First-principles data

Compound	Symmetry	Functional	Result
CuGeAsSe	R3m, #160	PBEsol	cell volume (hexagonal axes, 12 atoms) 257.4 Å³
ε-InSe	P-6m2, #187	PET-OMAD-S+D3(BJ) (machine-learned potential)	cell volume 218.6 Å³; number of formula units Z 4
Zn4Hg2S5Se	R3m, #160	HSE06	cell volume (hexagonal axes) 806.2 Å³; number of atoms in the cell 36
Ti2GaAl	P4/mmm	LDA	cell volume 59.79 Å³; number of atoms in the cell 4
Ni7Co2Fe2Cr	P-4m2, #115	PBEsol	cell volume 127.4 Å³; number of atoms in the cell 12
Al2GaZr	I4/mmm, #139	r2SCAN	cell volume 139.6 Å³; number of atoms in the cell 8
hexagonal close-packed Ru	-	PET-OMAD-S (machine-learned potential)	cell volume 26.62 Å³; number of atoms in the cell 2
LiBaF3	P63/mmc	r2SCAN	cell volume 379.2 Å³; number of atoms in the cell 30
SnGe2SiO8	C2, #5	SevenNet-0 (machine-learned potential)	cell volume (24 atoms) 394.1 Å³
NiPtCoMn	Pmmm, #47	PET-OMat-S (machine-learned potential)	cell volume (Z = 1) 50.08 Å³
NiIrSi4	P4/mmm, #123	LAK	cell volume 85.64 Å³; number of atoms in the cell 6
Be3Zr	R-3m, #166	r2SCAN	cell volume (hexagonal axes) 427.0 Å³; number of formula units Z 9